DFT results

r²SCAN+D3(BJ) predicts that BS (boron monosulfide) (No. 164) has a conventional cell volume (Z = 2) of 55.35 Å³ and a volume per atom of 13.84 Å³.

DFT (r2SCAN) gives Li$_{2}$SnO$_{3}$ (lithium stannate) (No. 12) a conventional cell volume of 238.3 Å³, a number of atoms in the cell of 24 and a volume per atom of 9.930 Å³.

rev-vdW-DF2 gives AgCdCuS$_{2}$SiTe$_{2}$ (No. 5) a conventional cell volume of 407.8 Å³ and a number of formula units Z of 2.

r²SCAN+rVV10 predicts that Nb$_{2}$SiTe$_{4}$ (No. 2) has a conventional cell volume of 361.9 Å³ and a number of atoms in the cell of 14.

PBE+D3(BJ) predicts that Janus SSeSn (No. 156) has a conventional cell volume (3 atoms) of 72.14 Å³.

hybrid DFT (HSE06) gives LaMgZn$_{2}$ (No. 38) a conventional cell volume (Z = 2) of 192.4 Å³ and a volume per atom of 24.05 Å³.

r²SCAN+U gives MnCr2O4 (Fd-3m) a conventional cell volume (Z = 8) of 603.7 Å³ and a volume per atom of 10.78 Å³.

MACE-MPA-0 (machine-learned potential) gives Co$_{2}$GePd$_{2}$Si (No. 187) (remark: not the ground state) a conventional cell volume of 78.79 Å³ and a number of atoms in the cell of 6.

DFT (r2SCAN) gives F$_{6}$Mn$_{2}$Zn (No. 12) a conventional cell volume of 451.8 Å³ and a number of atoms in the cell of 36.

r²SCAN+rVV10 gives Rb2SrTaO3N (Pc) a conventional cell volume of 269.4 Å³, a number of atoms in the cell of 16 and a volume per atom of 16.84 Å³.

DFT (r2SCAN) predicts that Mn (manganese) (No. 213) has a conventional cell volume of 285.6 Å³ and a number of atoms in the cell of 20.

r²SCAN+SOC gives CuPt$_{2}$Zr (No. 139) a conventional cell volume of 125.1 Å³ and a number of atoms in the cell of 8.

DFT (r2SCAN) gives Mg$_{2}$FeH$_{6}$ (magnesium iron hydride) (No. 164) a conventional cell volume (Z = 1) of 78.93 Å³.

DFT (PBE) predicts that Ba$_{3}$O$_{8}$Ti$_{3}$ (No. 12) has a conventional cell volume (Z = 2) of 402.8 Å³ and a volume per atom of 14.39 Å³.

PET-OMat-S (machine-learned potential) gives Mn3Ga2Al (Cmmm) a conventional cell volume (12 atoms) of 159.5 Å³.

DFT (PBE) predicts that AgCuPdSn (No. 6) has a conventional cell volume (Z = 2) of 137.2 Å³.